Crystal & Space group & System & Theory & Remark & Result \\
\hline
GaTeF & Pnnm & - & r²SCAN+rVV10 & - & calculated band gap 2.42 eV \\
spinel magnesium scandium sulfide & - & for T = 300 K & r²SCAN & - & frequency below which heat is carried (50%) 56 cm-1; frequency below which heat is carried (90%) 161 cm-1 \\
hexagonal La (0001) deposited on tetragonal CuAl₂ (110), lattice match 3 & - & - & r²SCAN+rVV10 & - & work of separation 2.40 J/m²; shortest distance across 2.89 Å; contact potential -1.06 eV \\
MgRh₂Si (magnesium rhodium silicide) & Fm3̄m & (110) face, thickness t = 4.2 Å & r²SCAN+D3(BJ) & doubtful & density of states within about 0.2 eV of the Fermi level 0.446 states/eV per atom \\
CaLa2PdO6 & P21/c & - & r²SCAN shifted to the HSE06 gap & - & onset of direct absorption at 1 per μm 3.74 eV; calculated onset above band gap 0.11 eV; onset of direct absorption at 10 per μm 4.00 eV; direct absorption at 589 nm 0.00 per μm; efficiency of an ideal solar cell 0.5 μm thick by direct absorption 0.5 % \\
MgAu₆Zn₁₂ intermetallic & R3̄ & - & r²SCAN & - & nearest neighbours (Au–Zn) 2.61 Å; nearest neighbours (Zn–Zn) 2.61 Å; nearest neighbours (Mg–Au) 2.75 Å \\
stannite-type HgCu₂SiTe₄ & - & neutral Hg-site vacancy (V(Hg)), Hg-rich conditions & r²SCAN+rVV10 & - & defect formation energy 0.52 eV \\
In₂Cu₂Te₃S & C2 & Cu-site Cr (Cr(Cu)) & r²SCAN+rVV10 with HSE06 band edges & - & unpaired electrons (charge +1) 4; unpaired electrons (charge 0) 5 \\